DFT results

According to DFT-r2SCAN, In₂AuS₃Cl (#166) has an unsigned quadrupole coupling constant (QCC) of Cl of 2.58 MHz and a highest Cl NQR frequency of 1.29 MHz. At the DFT-r2SCAN level, AlGa₃Mg (#64) shows an unsigned quadrupole coupling constant (QCC) of Al of 7.25 MHz and a highest Al NQR frequency of 2.17 MHz. At the r²SCAN+U level, Mn₂SO₆H₂ (#15) shows an unsigned quadrupole coupling constant (QCC) of H of 0.275 MHz, a highest H NQR frequency of 0.208 MHz, an electric field gradient Vzz at S of -0.90 ×10²¹ V/m², a S quadrupolar asymmetry parameter ηQ of 0.66, an unsigned quadrupole coupling constant (QCC) of S of 1.51 MHz and a highest S NQR frequency of 0.807 MHz. According to r²SCAN+rVV10, C₃H₇NS (#19) has an unsigned quadrupole coupling constant (QCC) of S of 30.7 MHz and a highest S NQR frequency of 17.4 MHz. According to r²SCAN+rVV10, Cs2CoFeS4 (Fddd) has an unsigned quadrupole coupling constant (QCC) of Co of 107 MHz, a highest Co NQR frequency of 22.4 MHz, an electric field gradient Vzz at Fe of -2.09 ×10²¹ V/m², a Fe quadrupolar asymmetry parameter ηQ of 0.92, an electric field gradient Vzz at S of -4.68 ×10²¹ V/m² and a S quadrupolar asymmetry parameter ηQ of 0.35. According to DFT-r2SCAN, Ca2MgPd5Zn2 (P4/mbm) has an unsigned quadrupole coupling constant (QCC) of Mg of 3.46 MHz, a highest Mg NQR frequency of 1.04 MHz, an electric field gradient Vzz at Zn of -5.04 ×10²¹ V/m², a Zn quadrupolar asymmetry parameter ηQ of 0.20, an unsigned quadrupole coupling constant (QCC) of Zn of 14.9 MHz and a highest Zn NQR frequency of 4.42 MHz. According to DFT-r2SCAN, CoFeW (#74) has an unsigned quadrupole coupling constant (QCC) of Co of 47.9 MHz and a highest Co NQR frequency of 10.2 MHz. At the r²SCAN+U level, CoZnCa₄Si₄O₁₄ (#81) shows an unsigned quadrupole coupling constant (QCC) of Zn of 3.36 MHz, a highest Zn NQR frequency of 1.01 MHz, an electric field gradient Vzz at Co of 1.26 ×10²¹ V/m², a Co quadrupolar asymmetry parameter ηQ of 0.00, an unsigned quadrupole coupling constant (QCC) of Co of 12.8 MHz and a highest Co NQR frequency of 2.75 MHz. At the DFT-r2SCAN level, K₂BaS₂O₈ (#166) shows an unsigned quadrupole coupling constant (QCC) of Ba of 78.7 MHz, a highest Ba NQR frequency of 39.3 MHz, an electric field gradient Vzz at S of -0.175 ×10²¹ V/m², a S quadrupolar asymmetry parameter ηQ of 0.00, an unsigned quadrupole coupling constant (QCC) of S of 0.294 MHz and a highest S NQR frequency of 0.147 MHz. According to DFT-r2SCAN, GaMgF₅ (#71) has an unsigned quadrupole coupling constant (QCC) of Ga of 4.84 MHz and a highest Ga NQR frequency of 2.42 MHz. According to r²SCAN+rVV10, C4H10ClNO2 (P21/c) has an unsigned quadrupole coupling constant (QCC) of Cl of 5.10 MHz and a highest Cl NQR frequency of 2.72 MHz. At the DFT-r2SCAN level, IrCoZr₄ (#97) shows an unsigned quadrupole coupling constant (QCC) of Co of 35.4 MHz and a highest Co NQR frequency of 7.56 MHz. According to r²SCAN+rVV10, SnGa₄Ba₄Se₁₂ (#114) has an unsigned quadrupole coupling constant (QCC) of Ga of 11.8 MHz, a highest Ga NQR frequency of 6.43 MHz, an electric field gradient Vzz at Sn of -3.13 ×10²¹ V/m² and a Sn quadrupolar asymmetry parameter ηQ of 0.00. At the DFT-r2SCAN level, LaRe4GeSi (Amm2) shows an unsigned quadrupole coupling constant (QCC) of Ge of 27.1 MHz, a highest Ge NQR frequency of 4.52 MHz, an electric field gradient Vzz at Si of 3.29 ×10²¹ V/m² and a Si quadrupolar asymmetry parameter ηQ of 0.09. At the DFT-r2SCAN level, Cu₂PdLa₅ (#140) shows an unsigned quadrupole coupling constant (QCC) of Cu of 29.0 MHz and a highest Cu NQR frequency of 14.7 MHz. At the r²SCAN+U level, MnO₂ (#60) shows an unsigned quadrupole coupling constant (QCC) of O of 6.60 MHz and a highest O NQR frequency of 1.95 MHz. According to r²SCAN+U+rVV10, MnSr₂BaCl₈ (#10) has an unsigned quadrupole coupling constant (QCC) of Sr of 23.6 MHz, a highest Sr NQR frequency of 3.93 MHz, an electric field gradient Vzz at Mn of 1.23 ×10²¹ V/m², a Mn quadrupolar asymmetry parameter ηQ of 0.06, an unsigned quadrupole coupling constant (QCC) of Mn of 9.84 MHz and a highest Mn NQR frequency of 2.95 MHz. At the DFT-r2SCAN level, AuTiSc₂O (#123) shows an unsigned quadrupole coupling constant (QCC) of Ti of 21.8 MHz, a highest Ti NQR frequency of 4.66 MHz, an electric field gradient Vzz at O of 0.81 ×10²¹ V/m², an O quadrupolar asymmetry parameter ηQ of 0.00, an unsigned quadrupole coupling constant (QCC) of O of 0.499 MHz and a highest O NQR frequency of 0.150 MHz. At the DFT-r2SCAN level, MnHgCu₂Se₄ (#121) shows an unsigned quadrupole coupling constant (QCC) of Mn of 16.1 MHz, a highest Mn NQR frequency of 4.83 MHz and an electric field gradient Vzz at Se of 7.73 ×10²¹ V/m². According to DFT-r2SCAN, Au₃Mg₂Sr (#63) has an unsigned quadrupole coupling constant (QCC) of Mg of 5.49 MHz and a highest Mg NQR frequency of 1.62 MHz. According to DFT-r2SCAN, Ti₂NdLiO₆ (#26) has an unsigned quadrupole coupling constant (QCC) of Ti of 16.0 MHz and a highest Ti NQR frequency of 3.38 MHz. According to DFT-r2SCAN, NbMnB4 (Pbam) has an unsigned quadrupole coupling constant (QCC) of Mn of 20.5 MHz and a highest Mn NQR frequency of 6.16 MHz. According to DFT-r2SCAN, SnMnTi (#194) has an unsigned quadrupole coupling constant (QCC) of Mn of 24.6 MHz, a highest Mn NQR frequency of 7.39 MHz, an electric field gradient Vzz at Sn of 10.8 ×10²¹ V/m² and a Sn quadrupolar asymmetry parameter ηQ of 0.00. According to r²SCAN+rVV10, KLaS4 (P4/nbm) has an unsigned quadrupole coupling constant (QCC) of La of 9.22 MHz, a highest La NQR frequency of 1.98 MHz, an electric field gradient Vzz at S of 25.8 ×10²¹ V/m², a S quadrupolar asymmetry parameter ηQ of 0.03, an unsigned quadrupole coupling constant (QCC) of S of 43.3 MHz and a highest S NQR frequency of 21.7 MHz. According to r²SCAN+rVV10, Mg₂CaI₆ (#12) has an unsigned quadrupole coupling constant (QCC) of Mg of 0.467 MHz and a highest Mg NQR frequency of 0.130 MHz. According to DFT-r2SCAN, Pt₄Pd₂Ta (#12) has an unsigned quadrupole coupling constant (QCC) of Pd of 58.7 MHz and a highest Pd NQR frequency of 15.7 MHz. At the DFT-r2SCAN level, CsGdP4O12 (P21/c) shows an unsigned quadrupole coupling constant (QCC) of Gd of 364 MHz and a highest Gd NQR frequency of 199 MHz. According to r²SCAN+rVV10, Zn₂NaCsBr₆ (#15) has an unsigned quadrupole coupling constant (QCC) of Na of 1.07 MHz, a highest Na NQR frequency of 0.567 MHz, an electric field gradient Vzz at Zn of -6.44 ×10²¹ V/m², a Zn quadrupolar asymmetry parameter ηQ of 0.72, an unsigned quadrupole coupling constant (QCC) of Zn of 19.0 MHz and a highest Zn NQR frequency of 5.27 MHz. At the DFT-r2SCAN level, Al₂Au₆Ti (#69) shows an unsigned quadrupole coupling constant (QCC) of Al of 2.15 MHz and a highest Al NQR frequency of 0.600 MHz. According to DFT-r2SCAN, Zr3Ir2CuAl3 (P-62m) has an unsigned quadrupole coupling constant (QCC) of Cu of 18.5 MHz, a highest Cu NQR frequency of 9.26 MHz, an electric field gradient Vzz at Al of 1.52 ×10²¹ V/m², an Al quadrupolar asymmetry parameter ηQ of 0.93, an unsigned quadrupole coupling constant (QCC) of Al of 5.38 MHz and a highest Al NQR frequency of 1.44 MHz. At the DFT-r2SCAN level, Ni₁₄NbSc (#123) shows an unsigned quadrupole coupling constant (QCC) of Nb of 7.63 MHz and a highest Nb NQR frequency of 1.27 MHz. According to r²SCAN+U, CrCaBaF₇ (#13) has an unsigned quadrupole coupling constant (QCC) of Cr of 2.60 MHz and a highest Cr NQR frequency of 1.44 MHz.